First-principles data

formula & space group & system & method & remark & ω_max(Γ) [1/cm] \\
\hline
rhombohedral CdGaSbS & R3m & - & r2SCAN+rVV10 & without LO-TO splitting & 307 \\
TiSiC2 & Pmc21 & - & PET-MAD-S 1.6 (machine-learned potential) & without LO-TO splitting & 868 \\
monoclinic Ca2MgSn3Te6 & C2/m & - & r2SCAN+rVV10 & without LO-TO splitting & 196 \\
trigonal dizirconium carbide & P-3m1 & keeping the Nb2C lattice & SevenNet-l3i5 (machine-learned potential) & without LO-TO splitting & 673 \\
orthorhombic W2Pd3Pt3 & C222 & - & PET-OMat-S (machine-learned potential) & without LO-TO splitting & 212 \\
Ba2CdCu & R3m & - & HISS & without LO-TO splitting & 129 \\
orthorhombic ordered Cd0.8Hg0.2S0.8Te0.2 & Imm2 & - & Stillinger-Weber (force field) & without LO-TO splitting & 376 \\
orthorhombic ordered Sr0.5Ca0.5HfO3 & Imm2 & - & PBEsol & without LO-TO splitting & 802 \\
orthorhombic caesium sulfate & Pnma & - & r2SCAN+D3 & without LO-TO splitting & 1136 \\
cubic Pt7Ag & Fm-3m & - & GFN1-xTB (tight binding) & without LO-TO splitting & 179 \\
tetragonal ordered HgTe0.5S0.5 & P4/mmm & - & LDA & without LO-TO splitting & 183 \\
monoclinic Cu2HgCl2Br2 & C2 & - & r2SCAN & without LO-TO splitting & 246 \\
triclinic KCaI2Br & P1 & biaxial ε_∥ = +3%, (001) plane & PBEsol & without LO-TO splitting & 188 \\
trigonal CaVSeO6 & P-31c & - & r2SCAN & without LO-TO splitting & 756 \\
trigonal NbHf2SiC4 & P3m1 & - & MACE-MPA-0 (machine-learned potential) & without LO-TO splitting & 555 \\
antifluorite magnesium germanide & Fm-3m & keeping the Mg2Si lattice & PBEsol & without LO-TO splitting & 260 \\